WMo2Se2S4 (P3m1)
functional: r²SCAN and r²SCAN+rVV10
largest electro-optic tensor element r<sub>ij</sub>: 1.19 pm/V
largest product of the cubed refractive index and the Pockels coefficient: 14.5 pm/V
highest n³r normalized by the relative permittivity in the field direction: 2.72 pm/V